| compound | symmetry | method | lowest optical phonon at the zone centre (negative if imaginary) [cm⁻¹] |
|---|---|---|---|
| NiSi | P4/nmm | HSE | 195.3 |